Simulation summary

1. Ta4GaC2S [P-6m2]: r2SCAN reflectance at a wavelength of 450 nm 47 %, reflectance at a wavelength of 550 nm 48 %, reflectance at a wavelength of 633 nm 62 %, reflectance at a wavelength of 650 nm 63 %